Mg5Au2Ga in Pbam by r2SCAN meta-GGA => electronic density of states at the Fermi level N(E_F) 0.24 per eV per atom
Ca2MgGa3Al4 in P-4m2 by r2SCAN meta-GGA => electronic density of states at the Fermi level N(E_F) 0.22 per eV per atom